Simulation summary

compound, symmetry, functional, result, experiment
body-centered cubic Ta, -, r2SCAN meta-GGA, states at Fermi level with spin-orbit coupling 1.26 per eV per atom; cohesive energy with spin-orbit coupling 7.51 eV/atom, cohesive energy = 8.1 eV per atom (bcc)
Al12Pt6Ba, R-3m, r2SCAN meta-GGA, states at Fermi level with spin-orbit coupling 0.18 per eV per atom, -
InAu4Ag4, I4/mmm, r2SCAN meta-GGA, states at Fermi level with spin-orbit coupling 0.29 per eV per atom, -
SnLa2SrO, P4/mmm, r²SCAN+rVV10, states at Fermi level with spin-orbit coupling 0.67 per eV per atom, -